Simulation summary

C32H26N2O2S4 in P-1, no. 2 by r2SCAN+rVV10 -> modulus of the nitrogen nuclear quadrupole coupling e²Qq/h 3.01 MHz, highest N NQR frequency 2.36 MHz
CaCu3O4 in Pm-3n by DFT (r2SCAN) -> modulus of the copper nuclear quadrupole coupling e²Qq/h 6.82 MHz, highest Cu NQR frequency 3.70 MHz, main component Vzz of the EFG tensor at O -10.4 ×10²¹ V/m², η of the EFG at O 0.16, modulus of the oxygen nuclear quadrupole coupling e²Qq/h 6.43 MHz, highest O NQR frequency 1.92 MHz
CsRbGeTeS2 in C2/m, no. 12 by r2SCAN+rVV10 -> modulus of the rubidium nuclear quadrupole coupling e²Qq/h 8.85 MHz, highest Rb NQR frequency 5.05 MHz, main component Vzz of the EFG tensor at Ge -8.73 ×10²¹ V/m², η of the EFG at Ge 0.74, modulus of the germanium nuclear quadrupole coupling e²Qq/h 41.4 MHz, highest Ge NQR frequency 6.58 MHz
Sc2TiZnO in P4/mmm, no. 123 by DFT (r2SCAN) -> modulus of the titanium nuclear quadrupole coupling e²Qq/h 23.4 MHz, highest Ti NQR frequency 5.01 MHz, main component Vzz of the EFG tensor at Zn -0.34 ×10²¹ V/m², η of the EFG at Zn 0.00, modulus of the zinc nuclear quadrupole coupling e²Qq/h 0.997 MHz, highest Zn NQR frequency 0.299 MHz
CaPtGaSn in Cmc21, no. 36 by DFT (r2SCAN) -> modulus of the gallium nuclear quadrupole coupling e²Qq/h 31.1 MHz, highest Ga NQR frequency 15.5 MHz, main component Vzz of the EFG tensor at Sn 8.06 ×10²¹ V/m², η of the EFG at Sn 0.37
Ag2GaBSe4 in I-4, no. 82 by DFT (r2SCAN) -> modulus of the boron nuclear quadrupole coupling e²Qq/h 0.024 MHz, highest B NQR frequency 0.012 MHz, main component Vzz of the EFG tensor at Se -22.4 ×10²¹ V/m², η of the EFG at Se 0.92
Ba3MnMo2O9 in C2 by r2SCAN+U -> modulus of the molybdenum nuclear quadrupole coupling e²Qq/h 2.39 MHz, highest Mo NQR frequency 0.680 MHz
Ca2MoO4 in Pbca, no. 61 by r2SCAN+U -> modulus of the molybdenum nuclear quadrupole coupling e²Qq/h 3.94 MHz, highest Mo NQR frequency 1.05 MHz
NbSe2S in P21/m by r2SCAN+rVV10 -> modulus of the sulfur nuclear quadrupole coupling e²Qq/h 4.22 MHz, highest S NQR frequency 2.20 MHz
Ca2NiIrO6 in C2/m, no. 12 by r2SCAN+U -> modulus of the nickel nuclear quadrupole coupling e²Qq/h 2.07 MHz, highest Ni NQR frequency 1.09 MHz
Sc2GaAl in Pmma by DFT (r2SCAN) -> modulus of the aluminum nuclear quadrupole coupling e²Qq/h 0.420 MHz, highest Al NQR frequency 0.124 MHz
La2CrN3 in Immm, no. 71 by DFT (r2SCAN) -> modulus of the chromium nuclear quadrupole coupling e²Qq/h 36.7 MHz, highest Cr NQR frequency 19.1 MHz
RbK2Mn2F7 in I4/mmm, no. 139 by r2SCAN+U -> modulus of the potassium nuclear quadrupole coupling e²Qq/h 2.27 MHz, highest K NQR frequency 1.14 MHz, main component Vzz of the EFG tensor at Mn -0.64 ×10²¹ V/m², η of the EFG at Mn 0.00, modulus of the manganese nuclear quadrupole coupling e²Qq/h 5.12 MHz, highest Mn NQR frequency 1.54 MHz
Cs2Al2As2O7 in Imm2, no. 44 by DFT (r2SCAN) -> modulus of the arsenic nuclear quadrupole coupling e²Qq/h 185 MHz, highest As NQR frequency 92.8 MHz
LaCuGeN in P4/nmm, no. 129 by DFT (r2SCAN) -> modulus of the copper nuclear quadrupole coupling e²Qq/h 7.31 MHz, highest Cu NQR frequency 3.66 MHz, main component Vzz of the EFG tensor at Ge 2.31 ×10²¹ V/m², η of the EFG at Ge 0.00, modulus of the germanium nuclear quadrupole coupling e²Qq/h 11.0 MHz, highest Ge NQR frequency 1.83 MHz
Sr2LaN2 in R-3m by r2SCAN+rVV10 -> modulus of the lanthanum nuclear quadrupole coupling e²Qq/h 10.5 MHz, highest La NQR frequency 2.26 MHz, main component Vzz of the EFG tensor at N 0.42 ×10²¹ V/m², η of the EFG at N 0.00, modulus of the nitrogen nuclear quadrupole coupling e²Qq/h 0.207 MHz, highest N NQR frequency 0.155 MHz